[r2SCAN meta-GGA] Ba5RhAu2 (space group Pbam): formation energy = -0.51 eV/atom
[r2SCAN meta-GGA] lanthanum borogermanate stillwellite (space group P3_1): highest mode slope = 4.6 cm-1/GPa, highest mode Gruneisen parameter = 0.59, least Gruneisen parameter of modes from 50 cm-1 = -1.9, bulk modulus = 142 GPa
[r2SCAN meta-GGA] In3As2Sb (space group P31m): volume = 30.7 Å³/atom
[r²SCAN+rVV10] H5IO6 (space group P2_1/c): energy above hull = 35 meV/atom, cohesive energy = 3.25 eV/atom, density = 3.54 g/cm³, formation energy with spin-orbit coupling = -0.719 eV/atom [lab value: formation enthalpy -185.78 kcal/mol (from solid iodine and gaseous elements)]